Simulation summary

Crystal & Symmetry & System & Method & Result \\
\hline
Ga$_{4}$InMgO$_{8}$ & F-43m & - & DFT-PBEsol & reflectance at 589 nm 2.865 %; refractive index at 589 nm 1.212; extinction coefficient at 589 nm 0.313; refractive index at 193 nm 2.170; extinction coefficient at 193 nm 0.498 \\
PtSbS & P2$_{1}$3 & at a pressure of 6 GPa & DFT-PBEsol & reflectance at 589 nm 40.96 %; extinction coefficient at 193 nm 2.210 \\
ZnHg$_{2}$SeTe$_{2}$ & P3m1 & at a pressure of 6 GPa & AM05 & reflectance at 589 nm 35.68 %; refractive index at 589 nm 3.504; refractive index at 193 nm 1.518; extinction coefficient at 193 nm 2.153 \\
AgCu2Cl4 & P-42m & at 1 GPa & DFT-PBEsol & reflectance at 589 nm 6.242 %; refractive index at 589 nm 1.651; extinction coefficient at 589 nm 0.127; refractive index at 193 nm 2.318; extinction coefficient at 193 nm 0.535 \\